First-principles data

* Al₂Ge₂O₇ (C2/m, No. 12): HSE unit cell volume (22 atoms) 234.5 Å³
* Ba₃RhC₄ (C2/m, No. 12): r²SCAN unit cell volume 348.8 Å³, number of formula units Z 2, volume per atom 21.80 Å³
* BaLa₂O₄ (Cmcm, No. 63): r²SCAN unit cell volume (28 atoms) 515.2 Å³
* HfZrRu₂Sb₂ (P4̄m2, No. 115): MACE-MPA-0 (machine-learned potential) unit cell volume 126.6 Å³, number of atoms in the cell 6
* K₂NaLaF₆ (I4/m, No. 87): PET-MAD-S 1.6 (machine-learned potential) unit cell volume 351.9 Å³, number of atoms in the cell 20
* Sr₂Zn₂In₂Al₃Ga (C2, No. 5): GGA-PBEsol unit cell volume 440.6 Å³, number of formula units Z 2
* K₄Au₆S₅ (P6̄2c, No. 190): GGA-PBEsol unit cell volume 778.5 Å³, number of atoms in the cell 30
* CaCd₂O₃ (P3̄m1, No. 164): MACE-MPA-0 (machine-learned potential) unit cell volume 82.36 Å³, number of formula units Z 1
* TaMo (Cmmm, No. 65): LAK unit cell volume (Z = 2) 70.02 Å³
* Ta₂MoS₂Se₄ (P3m1, No. 156): vdW-DF-cx unit cell volume (Z = 1) 188.5 Å³
* PdCr2Se4 (P-1): r2SCAN+rVV10 unit cell volume 138.0 Å³, number of formula units Z 1
* Y₂O (I4₁/amd, No. 141): OFR2 unit cell volume (12 atoms) 236.2 Å³
* LaSH (P-6m2): HSE unit cell volume (Z = 1) 54.36 Å³
* Nb₂MnFeRuSi (P2₁/m, No. 11): r²SCAN unit cell volume 169.7 Å³, number of formula units Z 2
* Sc₂SiBr₂ (C2/m, No. 12): rev-vdW-DF2 unit cell volume (10 atoms) 241.3 Å³
* GaVF₄ (C2/m, No. 12): r²SCAN unit cell volume (Z = 4) 313.9 Å³